DFT results

Calculations on triclinic strontium bismuth oxide Sr6Bi2O11 in P1 with DFT (r2SCAN) (remark: signs depend on the cell's orientation) yield a piezo coefficient d21 of 0.7 pC/N, a piezo coefficient d22 of -1.2 pC/N, a piezo coefficient d23 of 0.3 pC/N, a piezo coefficient d24 of -0.6 pC/N, a piezo coefficient d25 of -0.4 pC/N and a piezo coefficient d26 of -2.0 pC/N. Calculations on Na2FeSe2 in Ibam with DFT (r2SCAN) yield a volume per atom of 23.0 Å3/atom. With r2SCAN with HSE06 band edges, we obtain for the La2Sb/Si(001) metal-semiconductor junction (remark: this method failed its lab check) a Schottky barrier height for electrons of 0.20 eV and a Schottky barrier height for holes of 0.92 eV. Calculations on orthorhombic strontium indium phosphide Sr5In2P6 in Pbam with r2SCAN+rVV10 yield a rate of change of the band gap with pressure of 10.6 meV/GPa, a calculated volumetric deformation potential of the energy gap of -0.56 eV, a calculated dE_g^dir/d ln V of -0.56 eV and an inverse volume compressibility of 53.2 GPa. Calculations on monoclinic PtAg5 intermetallic in C2/m with EAM (force field) yield a G_VRH of 37.54 GPa, a polycrystalline Young's modulus (Hill) of 101.6 GPa, a polycrystalline Poisson's ratio ν (Hill average) of 0.353, an isotropic aggregate VP of 3.640 km/s, an aggregate shear-wave velocity VS of 1.735 km/s and a Debye temperature from elastic constants of 229.2 K. With hybrid DFT (HSE06), we obtain for triclinic Ba(OH)I·4H2O in P-1 an electronic dielectric constant of 2.62, an index of refraction of 1.62, a linear birefringence of 0.023, a below-gap reflectance of 0.056 and an electronic polarizability αe of 16.0 Å³ per formula unit. Calculations on monoclinic barium bismuth vanadium oxide Ba2BiV3O11 in P2_1/c with DFT (r2SCAN) yield an E_f of -2.73 eV/atom. With DFT (r2SCAN), we obtain for monoclinic palladium bismuth telluride Pd3BiTe in P2/m a width of the hyperbolic region of 0.00 eV and an average interband contribution to Im(ε) in the 800–2500 nm range of 35. With r2SCAN+rVV10, we obtain for Rb3LaAc2Te6 in C2/m a number of 5f electrons per actinium atom in filled states of 0.4, a normalized first moment of the occupied Ac 5f projected density of states about the VBM of -1.82 eV, a number of 5s electrons per tellurium atom in filled states of 1.7, a normalized first moment of the occupied Te 5s projected density of states about the VBM of -9.41 eV, a number of 5p electrons per tellurium atom in filled states of 4.8 and a normalized first moment of the occupied Te 5p projected density of states about the VBM of -1.06 eV. Calculations on tetragonal ordered TiNiIrGa0.5Al0.5 in P-4m2 with DFT (r2SCAN) yield a position of the reflectivity dip of 410 nm and a reflectance at the dip of 49 %. With DFT (r2SCAN), we obtain for tetragonal chromium arsenide Cr2As in P4/nmm an interband contribution to ε2 at 0.5 eV of 55, an interband contribution to ε2 at 0.75 eV of 28, an interband contribution to ε2 at 1 eV of 27, an interband contribution to ε2 at 1.25 eV of 21, an interband contribution to ε2 at 1.5 eV of 20 and an interband contribution to ε2 at 2 eV of 12. With r2SCAN with HSE06 band edges, we obtain for C replacing O (CO) in rhombohedral Si5O(PO4)6 in R-3 (site 18f at 0.08 0.87 0.14) a spectral width of the emission at T = 300 K (h⁺ capture, initial q = -1) of 1.03 eV. Calculations on trigonal Cs3H2Br in P-3m1 with r2SCAN+rVV10 yield a mean atoms-in-molecules (AIM) basin volume for Cs of 42.0 Å3, a mean atoms-in-molecules (AIM) basin volume for H of 21.3 Å3 and a mean atoms-in-molecules (AIM) basin volume for Br of 46.2 Å3. Calculations on TiFe4Ir in F-43m with vdW-DF-cx yield a D(E) averaged from about 0.2 eV below to about 0.2 eV above EF of 1.204 states/eV per atom, a spin polarization near the Fermi level of -10.43 % and a highest spin moment of any atom of 1.658 μ_B. Calculations on C replacing O (CO) in monoclinic Li3SbO4 in P2/c (site 4g at 0.28 0.4 0.51) with r2SCAN with HSE06 band edges (remark: further charges may be stable) yield a transition level ε(−1/0) measured from the VBM of 3.05 eV, a transition level ε(−1/0) measured down from the CBM of 2.09 eV, a transition level ε(−2/−1) measured from the VBM of 4.25 eV and a transition level ε(−2/−1) measured down from the CBM of 0.89 eV. Calculations on Mn2FeAl in F-43m with hybrid DFT (HSE06) yield a total magnetic moment per atom of 2.79 Bohr magnetons per atom. With r2SCAN+rVV10, we obtain for Sc3TiMnP5 in R-3m a mass density of 3.80 g/cm³, a signed distance to the hull of all other phases (positive above) of 31 meV atom⁻¹, a cohesive energy of 5.26 eV/atom and a DOS at the Fermi level of 0.27 per eV per atom. With r2SCAN with HSE06 band edges, we obtain for C replacing O (CO) in tetragonal BaMo4O8(PO4)2 in I-42m (site 8i at 0.13 0.13 0.59) (remark: further charges may be stable) a ZPL position for hole capture by a center of charge -1 of 2.26 eV, a lattice relaxation energy for hole capture by the -1 charge state of 0.98 eV, a ⟨ħω⟩ (h⁺ capture, initial q = -1) of 66 meV, a lower bound on the Huang–Rhys factor S for hole capture in charge state -1 of 14.8, a classical activation barrier to radiationless hole capture at a centre of charge -1 of 0.41 eV and a photoluminescence peak energy for radiative recombination of a valence-band hole with the defect in charge state -1 of 1.27 eV. With DFT (r2SCAN), we obtain for triclinic LiGa(PO4)F in P-1 an energy above the ground-state hull of 0.0 meV atom⁻¹, a cohesive energy of 5.04 eV/atom and a mass density of 3.80 g/cm³. With hybrid DFT (HSE06), we obtain for cubic Np3Tl intermetallic in Pm-3m a D(E) averaged from about 0.2 eV below to about 0.2 eV above EF of 0.626 states/eV per atom, a spin polarization near the Fermi level of 39.26 % and a highest spin moment of any atom of 4.357 μ_B. With DFT (r2SCAN), we obtain for orthorhombic LaNi4Rh intermetallic in Cmmm a total magnetic moment per atom of 0.37 Bohr magnetons per atom. Calculations on Hf3NbN in Pm-3m with DFT (r2SCAN) yield a L* of 78, an a* (CIELAB colour) of 1, a colour coordinate b* of 6 and a CIELAB chroma C* of 6. With DFT (r2SCAN), we obtain for a neutral Ni vacancy in La3Ni in Pnma (Ni-rich) an energy of formation with atoms fixed at their unrelaxed positions of 1.01 eV and a change in net magnetisation of 0.8 μ_B. With PBEsol+U, we obtain for Ag3InF8 in P1 a maximum thickness-shear electromechanical coupling coefficient k² of 1.0 %, a maximum effective transverse piezoelectric coefficient e31,f of 0.14 C m⁻² and a highest figure of merit for piezoelectric energy harvesting of 0.38 GPa. Calculations on hexagonal zirconium sulfide ZrS2 in P6_3mc (+2% uniaxial strain along [11-20]) with rVV10 yield a lowest optical phonon frequency at Γ (imaginary shown as negative) of 22.23 cm⁻¹. With HSE06 + spin-orbit coupling, we obtain for orthorhombic zirconium oxide Zr6O11 in Pmm2 a σaa/τ at zero doping and T = 600 K of 0.00018 ×10¹⁸ per Ω m s, a σaa/τ at zero doping and T = 900 K of 0.011 ×10¹⁸ per Ω m s, an undoped electrical conductivity over relaxation time along the b axis at 600 K of 0.00011 ×10¹⁸ per Ω m s and an undoped electrical conductivity over relaxation time along the b axis at 900 K of 0.0069 ×10¹⁸ per Ω m s. With hybrid DFT (HSE06), we obtain for Cl replacing S (ClS) in orthorhombic BaTeS3 in Pnma (site 4c at 0.13 0.25 0.56) a transition level ε(0/+1) measured from the VBM of 1.46 eV, a transition level ε(0/+1) measured down from the CBM of 1.22 eV, a transition level ε(−1/0) measured from the VBM of 1.65 eV and a transition level ε(−1/0) measured down from the CBM of 1.04 eV. Calculations on monoclinic NaAlSi3O8 in Pc with DFT (r2SCAN) yield an effective electron mass along a* of 0.50 m_e, an electron m* (∥ c) of 0.51 m_e and a conduction-band effective mass along b of 0.52 m_e. With DFT (r2SCAN), we obtain for the YGe/SiGe(001) metal-semiconductor junction an interface energy per unit area of 0.81 J/m2. Calculations on YSiTe3 in R-3 with r2SCAN+rVV10 yield a total magnetic moment per atom of 0.00 Bohr magnetons per atom. Calculations on orthorhombic Sr2ZnBi2 intermetallic in Pbcm with r2SCAN shifted to the HSE06 gap + spin-orbit coupling yield a calculated blueshift of the absorption onset from the bandgap of 0.02 eV, a lowest photon energy with direct absorption coefficient α_dir ≥ 10 μm⁻¹ of 1.32 eV, a linear absorption coefficient (direct transitions, 589 nm) of 44 per μm and an ideal solar cell efficiency η (thickness L = 0.5 μm, direct absorption) of 3.1 %. Calculations on monoclinic lithium lead protactinium selenide Li3Pb2PaSe6 in C2/m with r2SCAN+rVV10 shifted to the HSE06 gap yield a 589 nm index of refraction with vibration direction nearly normal to (001) of 2.87, a b-axis refractive index at 589 nm of 3.10 and an index of refraction at 589 nm along a principal axis tilted 4° from a of 3.11.